Within r2SCAN+D4, a (11-20)-oriented surface of CdZn2S3 (#160) (5.8 Å thick layer) is found to have a calculated smallest valence-to-conduction band gap at the same k-point of 2.779 eV.
KVBrCl6 (C2) was studied in r2SCAN+rVV10 shifted to the HSE06 gap, where its calculated absorption onset relative to the band gap equals 0.03 eV, its absorption threshold for vertical transitions at α = 10 μm⁻¹ equals 3.77 eV, its direct optical absorption coefficient α at λ = 589 nm equals 0.00 per μm and its ideal solar cell efficiency for a 0.5 μm thick absorber with direct absorption only equals 10.6 %.
Within r2SCAN+rVV10 with HSE06 band edges, antisite Cd on the Cs sublattice (Cd_{Cs}) in CsCdAsSe3 (#14) (defect formation energy minimized over growth conditions) is found to have a formation energy at the VBM for charge state +1 of 0.56 eV, a formation energy at the VBM for charge state 0 of 2.15 eV and a formation energy at the VBM for charge state -1 of 3.82 eV.
Within r²SCAN, CeN (Fm-3m) is found to have an averaged Ce self-IFC of 165 N/m and an averaged N self-IFC of 70 N/m.
Sn5CdS6 (C2/m) was studied in PET-OMAD-S (machine-learned potential) (remark: without LO-TO splitting), where its highest-frequency Γ mode without LO–TO splitting equals 221 1/cm.
Within r²SCAN, Hf2OsAl3 (P63/mmc) is found to have a mean atomic volume of 16.7 A^3/atom.
Within PBEsol, Nb2MoCu (#123) is found to have a compression modulus of 202 GPa.
Lu2In2Se5S (Cm) was studied in rVV10, where its lowest zone-center optical phonon frequency (negative if imaginary) equals 27.40 1/cm.